[r2SCAN meta-GGA] AuCs₄Se in I4₁/amd: states at the Fermi level per eV per atom of its element (Au 5d) = 0.003, states at the Fermi level per eV per atom of its element (Se 4p) = 0.12
[r2SCAN meta-GGA] Ni₁₂FeSb₃ in P4/mmm: states at the Fermi level per eV per atom of its element (Fe 3d) = 0.41, states at the Fermi level per eV per atom of its element (Ni 3d) = 0.94, states at the Fermi level per eV per atom of its element (Sb 5s) = 0.023, states at the Fermi level per eV per atom of its element (Sb 5p) = 0.51
[r2SCAN meta-GGA] YbRuRhGe2 in I-4m2: states at the Fermi level per eV per atom of its element (Yb 5d) = 0.25, states at the Fermi level per eV per atom of its element (Yb 4f) = 2.56, states at the Fermi level per eV per atom of its element (Ru 4d) = 0.52, states at the Fermi level per eV per atom of its element (Rh 4d) = 0.23, states at the Fermi level per eV per atom of its element (Ge 4s) = 0.027, states at the Fermi level per eV per atom of its element (Ge 4p) = 0.15
[r2SCAN+rVV10] BiCu in Pmma: states at the Fermi level per eV per atom of its element (Cu 3d) = 0.086, states at the Fermi level per eV per atom of its element (Bi 6s) = 0.026, states at the Fermi level per eV per atom of its element (Bi 6p) = 0.42
[r2SCAN meta-GGA] Co₆Ge₂Si in Amm2: states at the Fermi level per eV per atom of its element (Co 3d) = 0.57, states at the Fermi level per eV per atom of its element (Ge 4s) = 0.021, states at the Fermi level per eV per atom of its element (Ge 4p) = 0.097, states at the Fermi level per eV per atom of its element (Si 3p) = 0.13
[r2SCAN meta-GGA] Mg₁₅Sb in P-6m2: states at the Fermi level per eV per atom of its element (Sb 5s) = 0.014, states at the Fermi level per eV per atom of its element (Sb 5p) = 0.37
[r2SCAN meta-GGA] Mg3In13 in P4/mmm: states at the Fermi level per eV per atom of its element (In 5s) = 0.12, states at the Fermi level per eV per atom of its element (In 5p) = 0.29
[r2SCAN meta-GGA] GaIr₂CaSi in P4/nmm: states at the Fermi level per eV per atom of its element (Ca 3d) = 0.18, states at the Fermi level per eV per atom of its element (Ir 5d) = 0.27, states at the Fermi level per eV per atom of its element (Ga 4s) = 0.055, states at the Fermi level per eV per atom of its element (Ga 4p) = 0.30, states at the Fermi level per eV per atom of its element (Si 3p) = 0.16
[r2SCAN meta-GGA] Gd2Co3Ga9 in Cmcm: states at the Fermi level per eV per atom of its element (Gd 5d) = 0.47, states at the Fermi level per eV per atom of its element (Gd 4f) = 0.026, states at the Fermi level per eV per atom of its element (Co 3d) = 0.71, states at the Fermi level per eV per atom of its element (Ga 4s) = 0.022, states at the Fermi level per eV per atom of its element (Ga 4p) = 0.16
[r2SCAN meta-GGA] Au₃Ag₂ in P-1: states at the Fermi level per eV per atom of its element (Ag 4d) = 0.041, states at the Fermi level per eV per atom of its element (Au 5d) = 0.074
[r2SCAN meta-GGA] NiFeAs in P4/nmm: states at the Fermi level per eV per atom of its element (Fe 3d) = 0.72, states at the Fermi level per eV per atom of its element (Ni 3d) = 0.79, states at the Fermi level per eV per atom of its element (As 4s) = 0.049, states at the Fermi level per eV per atom of its element (As 4p) = 0.37
[r2SCAN+rVV10] Y₄Sr₃Te₈ in C2/m: states at the Fermi level per eV per atom of its element (Sr 4d) = 0.22, states at the Fermi level per eV per atom of its element (Y 4d) = 0.79, states at the Fermi level per eV per atom of its element (Te 5s) = 0.003, states at the Fermi level per eV per atom of its element (Te 5p) = 0.047
[r2SCAN+rVV10] La7PtBr12 in R-3: states at the Fermi level per eV per atom of its element (La 5d) = 0.49, states at the Fermi level per eV per atom of its element (La 4f) = 0.068, states at the Fermi level per eV per atom of its element (Pt 5d) = 0.11, states at the Fermi level per eV per atom of its element (Br 4p) = 0.023
[r2SCAN+rVV10] Pt₄SrBa₂Sb₃ in P-4m2: states at the Fermi level per eV per atom of its element (Ba 5d) = 0.42, states at the Fermi level per eV per atom of its element (Sr 4d) = 0.23, states at the Fermi level per eV per atom of its element (Pt 5d) = 0.30, states at the Fermi level per eV per atom of its element (Sb 5s) = 0.044, states at the Fermi level per eV per atom of its element (Sb 5p) = 0.41
[r2SCAN meta-GGA] AlIrCrV in F-43m: states at the Fermi level per eV per atom of its element (V 3d) = 0.63, states at the Fermi level per eV per atom of its element (Cr 3d) = 0.85, states at the Fermi level per eV per atom of its element (Ir 5d) = 0.39, states at the Fermi level per eV per atom of its element (Al 3p) = 0.048
[r2SCAN meta-GGA] CaSr₄Si₃ in I4/mcm: states at the Fermi level per eV per atom of its element (Sr 4d) = 0.098, states at the Fermi level per eV per atom of its element (Ca 3d) = 0.11, states at the Fermi level per eV per atom of its element (Si 3p) = 0.22
[r2SCAN meta-GGA] AgPd₃Zr₆Hf₂ in P4/mmm: states at the Fermi level per eV per atom of its element (Hf 5d) = 0.52, states at the Fermi level per eV per atom of its element (Zr 4d) = 0.64, states at the Fermi level per eV per atom of its element (Pd 4d) = 0.26, states at the Fermi level per eV per atom of its element (Ag 4d) = 0.041
[r2SCAN meta-GGA] ScY₅As₆ in C2/m: states at the Fermi level per eV per atom of its element (Y 4d) = 0.090, states at the Fermi level per eV per atom of its element (Sc 3d) = 0.093, states at the Fermi level per eV per atom of its element (As 4s) = 0.00, states at the Fermi level per eV per atom of its element (As 4p) = 0.071
[r2SCAN meta-GGA] Pt₈RhNi₂ in C2/m: states at the Fermi level per eV per atom of its element (Ni 3d) = 1.06, states at the Fermi level per eV per atom of its element (Rh 4d) = 1.56, states at the Fermi level per eV per atom of its element (Pt 5d) = 0.91
[r2SCAN meta-GGA] Zn₃Pd₂Sr in Cmcm: states at the Fermi level per eV per atom of its element (Sr 4d) = 0.63, states at the Fermi level per eV per atom of its element (Pd 4d) = 0.13, states at the Fermi level per eV per atom of its element (Zn 3d) = 0.007
[r2SCAN meta-GGA] Au₃Ag₂Sr in P6/mmm: states at the Fermi level per eV per atom of its element (Sr 4d) = 0.46, states at the Fermi level per eV per atom of its element (Ag 4d) = 0.046, states at the Fermi level per eV per atom of its element (Au 5d) = 0.10
[r2SCAN meta-GGA] Cu₃Ti₂Hf₃ in Immm: states at the Fermi level per eV per atom of its element (Hf 5d) = 1.30, states at the Fermi level per eV per atom of its element (Ti 3d) = 0.96, states at the Fermi level per eV per atom of its element (Cu 3d) = 0.21
[r2SCAN meta-GGA] SnRh₂La₂ in P4/mbm: states at the Fermi level per eV per atom of its element (La 5d) = 0.44, states at the Fermi level per eV per atom of its element (La 4f) = 0.073, states at the Fermi level per eV per atom of its element (Rh 4d) = 0.39, states at the Fermi level per eV per atom of its element (Sn 5s) = 0.032, states at the Fermi level per eV per atom of its element (Sn 5p) = 0.56
[r2SCAN meta-GGA] ordered Zr₃In₀.₅Ga₀.₅ in P4/mmm: states at the Fermi level per eV per atom of its element (Zr 4d) = 0.75, states at the Fermi level per eV per atom of its element (In 5s) = 0.013, states at the Fermi level per eV per atom of its element (In 5p) = 0.22, states at the Fermi level per eV per atom of its element (Ga 4s) = 0.017, states at the Fermi level per eV per atom of its element (Ga 4p) = 0.20